In₄K (I4/mmm), H in an interstitial position
functional: r2SCAN
change of the cell's net moment with one H atom added: 0.00 μB

Ga₃PtNi₂ (Cmmm), H in an interstitial position
functional: r2SCAN
change of the cell's net moment with one H atom added: 0.00 μB